First-principles data

DFT (r2SCAN) predicts that EuFr₂P₂O₇ [C2/c, no. 15] has a m_e* at 11° from the ab-plane normal of 0.37 m_e, an electron effective mass in a direction tilted 11 degrees from the a axis of 0.43 m_e and an electron effective mass along [010] of 0.45 m_e.

r2SCAN+U predicts that Fe₃O₅B [P2/m, no. 10] has an electron m* (∥ a) of 0.64 m_e and an electron effective mass along [010] of 13 m_e.

DFT (r2SCAN) gives NaAg2LuF8 [I422] an electron effective mass along c of 29 m_e.

DFT (r2SCAN) gives NaBa4Al2B8O18Cl3 [P42nm] a conduction-band effective mass parallel to the ab plane of 0.59 m_e and an electron effective mass along c of 0.64 m_e.